Computed values

Crystal & Space group & Theory & Result \\
\hline
chalcopyrite AgInS$_{2}$ & I$\bar{4}$2d & r2SCAN meta-GGA & unit-cell volume 393.8 Å³; number of atoms in the cell 16 \\
K2PdF6 & P-3m1 & r2SCAN+rVV10 & unit-cell volume 126.0 Å³; number of atoms in the cell 9 \\
Li$_{2}$CdCl$_{4}$ & R$\bar{3}$m & r2SCAN+rVV10 & unit-cell volume (hexagonal axes) 481.9 Å³; number of formula units Z 3 \\
orthorhombic LaRhO$_{3}$ & - & revPBE & unit-cell volume 260.6 Å³; number of formula units Z 4 \\
SnSiO$_{4}$ & Cmmm & r2SCAN meta-GGA & unit-cell volume (12 atoms) 118.6 Å³ \\
IrAsO$_{4}$ & C2/c & DFT (PBEsol) & unit-cell volume (24 atoms) 280.8 Å³ \\
Ti$_{2}$AuB$_{2}$ & Cmmm & DFT (PBEsol) & unit-cell volume 115.3 Å³; number of atoms in the cell 10 \\
TaV$_{4}$W$_{5}$ & P4/mmm & DFT (PBEsol) & unit-cell volume (10 atoms) 146.5 Å³; volume per atom 14.65 Å³ \\
HgTiO3 & C2/m & HSEsol & unit-cell volume (40 atoms) 513.2 Å³ \\
Ga3AlN4 & Pm & r2SCAN+D3(BJ) & unit-cell volume (8 atoms) 88.64 Å³; volume per atom 11.08 Å³ \\
C9H7ClF3NO4S & P-1 & r2SCAN+rVV10 & unit-cell volume 561.6 Å³; number of formula units Z 2 \\
shirokshinite (KNaMg$_{2}$Si$_{4}$O$_{10}$F$_{2}$) & - & r2SCAN meta-GGA & unit-cell volume 482.4 Å³; number of formula units Z 2; volume per atom 12.06 Å³ \\